First-principles data

* HgAsO3 (P-31m): r2SCAN+D4 electron effective mass m* 0.23 m_0
* ReTa (Pm-3m): DFT-PBEsol thermal pressure coefficient at 300 K (PBEsol) 4.19 MPa/K, magnitude of the PBEsol mean coefficient of linear thermal expansion α_L at 300 K 4.7 ppm/°C